Computed values

crystal & symmetry & functional & remark & result \\
\hline
CaSbSn$_2$ & P4/mmm & LDA & - & volume of the unit cell (4 atoms) 101.8 Å³ \\
Al$_2$SeTe$_2$ & Cc & r2SCAN+rVV10 & - & volume of the unit cell (Z = 4) 585.8 Å³ \\
cubic perovskite AgO$_3$Ta & - & PBEsol & - & volume of the unit cell 61.99 Å³; number of atoms in the cell 5; volume per atom 12.40 Å³ \\
InNi$_9$Sn$_2$ & P4/mmm & r2SCAN & - & volume of the unit cell 151.0 Å³; number of formula units Z 1; volume per atom 12.58 Å³ \\
CrSn(PO4)2 & P21/m & r2SCAN+U & - & volume of the unit cell 296.4 Å³; number of formula units Z 2 \\
BC$_2$Ca$_3$La$_6$Sn$_3$ & C2/m & PBEsol & - & volume of the unit cell (Z = 2) 801.4 Å³ \\
AlFeO$_3$ & P2/c & r2SCAN+U & - & volume of the unit cell 372.8 Å³; number of atoms in the cell 40; volume per atom 9.320 Å³ \\
C$_6$LaRh$_3$Y$_2$ & C2 & SevenNet-l3i5 (machine-learned potential) & - & volume of the unit cell 338.7 Å³; number of formula units Z 2; volume per atom 14.11 Å³ \\
CsSe$_4$Tl & Cm & r2SCAN+rVV10 & - & volume of the unit cell 376.6 Å³; number of atoms in the cell 12; volume per atom 31.38 Å³ \\
AgZn$_6$Zr$_2$ & P6/mmm & PBEsol & - & volume of the unit cell (Z = 1) 143.7 Å³ \\
CuFe$_2$Se$_4$ & C2/m & r2SCAN & doubtful & volume of the unit cell (Z = 2) 256.3 Å³ \\
CuSr & Pm$\bar{3}$m & PBEsol+D3(BJ) & - & volume of the unit cell (2 atoms) 46.70 Å³ \\